## CuAlSnS$_{4}$ (Imma)
r2SCAN meta-GGA results
energy above the hull (EAH): 0.0 meV per atom
cohesive energy: 3.99 eV/atom
ρ: 4.22 g/cm3
DFT+SOC formation energy: -0.767 eV/atom
experiment: CuAlSnS4 (α, cubic): density 4.171 g/cm³ (calculated from X-ray cell)

## FrLiPo (P4/nmm)
r²SCAN+rVV10 results
energy above the hull (EAH): 0.0 meV per atom
ρ: 6.38 g/cm3
DFT+SOC formation energy: -1.009 eV/atom

## PtTeCl$_{2}$ (P$\bar{1}$)
r²SCAN+rVV10 results
energy above the hull (EAH): 1 meV per atom
cohesive energy: 3.45 eV/atom
ρ: 6.67 g/cm3
DFT+SOC formation energy: -0.610 eV/atom

## Gd$_{2}$GeB$_{2}$O$_{8}$ (Pbcn)
r2SCAN meta-GGA results
energy above the hull (EAH): 0.0 meV per atom
cohesive energy: 6.59 eV/atom
ρ: 6.39 g/cm3

## Ba$_{2}$Bi$_{2}$O$_{7}$ (Imma)
r2SCAN meta-GGA results
energy above the hull (EAH): 0.0 meV per atom
cohesive energy: 4.42 eV/atom
ρ: 7.39 g/cm3
DFT+SOC formation energy: -1.745 eV/atom

## C$_{10}$H$_{8}$O$_{4}$ (P$\bar{1}$)
r²SCAN+rVV10 results
energy above the hull (EAH): 265 meV per atom
cohesive energy: 5.19 eV/atom
ρ: 1.49 g/cm3

## Li$_{7}$CrN$_{4}$ (P4$_{2}$/nmc)
r2SCAN meta-GGA results
energy above the hull (EAH): 0.0 meV per atom
cohesive energy: 3.54 eV/atom
ρ: 2.42 g/cm3

## C$_{14}$H$_{6}$CaCuN$_{2}$O$_{8}$ (P2$_{1}$/c)
r²SCAN+rVV10 results
energy above the hull (EAH): 191 meV per atom
cohesive energy: 5.67 eV/atom
ρ: 2.15 g/cm3